Computed values

Within r2SCAN, the Ca3Sc4O8 (1 0 0) surface (P4_332, cubic) is found to have a surface energy per unit area of 0.85 J/m^2. Within r2SCAN, the LaIrO3 (1 1 1) surface (Pnma, orthorhombic) (remark: may be polar) is found to have a surface energy per unit area of 1.58 J/m^2. Within r2SCAN, the ordered In0.5Al1.5Te3 (10-11) surface (P3_1, trigonal) is found to have a surface energy per unit area of 0.35 J/m^2. the Ti3In2 (0001) surface (R-3m, rhombohedral) (slab thickness = 4.9 Å) was studied in PET-OMat-S (machine-learned potential), where its surface energy per unit area equals 1.32 J/m^2. The (10-10) surface of AgIrSbO6 (P-31c) (ending in Sb (out of IrSb) over half a plane of O, half a plane of O, Ir (out of IrSb) and Ag2O4) was studied in r2SCAN, where its surface energy per unit area equals 1.00 J/m^2. the LaAuGaAl2 (1 0 0) surface (Imm2, orthorhombic) (slab thickness = 8.6 Å) was studied in PBEsol, where its surface energy per unit area equals 1.29 J/m^2. the LaTiSbO6 (11-20) surface (P312, trigonal) (terminated by 2 O, with O beneath) was studied in r2SCAN, where its surface energy per unit area equals 1.25 J/m^2. Within r²SCAN+rVV10, the BaIn2BiSb (2 1 0) surface (P2/m, monoclinic) is found to have a surface energy per unit area of 0.44 J/m^2. Within r2SCAN, the TiCuSb (0 0 1) surface (I4/mmm, tetragonal) (slab thickness = 6.7 Å) is found to have a surface energy per unit area of 0.82 J/m^2. The (11-20) surface of LuBiO3 (R3c) (5.9 Å film) was studied in HSE06, where its surface energy per unit area equals 0.67 J/m^2. the K2GaAlTeSe3 (3 1 1) surface (Cmmm, orthorhombic) was studied in r2SCAN, where its surface energy per unit area equals 0.26 J/m^2. the AlCl3 (3 1 0) surface (I4_132, cubic) was studied in r2SCAN (remark: perhaps lowered by a distortion), where its surface energy per unit area equals 0.12 J/m^2. Within r2SCAN, the Zr6FeTe2 (21-30) surface (P-62m, hexagonal) is found to have a surface energy per unit area of 1.29 J/m^2. The (11-20) surface of TiMoAlC (P63mc) (7.5 Å film) was studied in PET-OMAD-S (machine-learned potential), where its surface energy per unit area equals 2.77 J/m^2. the Co3Ni (20-21) surface (P6_3/mmc, hexagonal) was studied in r2SCAN, where its surface energy per unit area equals 2.57 J/m^2. Within r²SCAN+rVV10, the B2S2O9 (0 0 1) surface (C2, monoclinic) (O-terminated, with SO beneath) is found to have a surface energy per unit area of 0.12 J/m^2.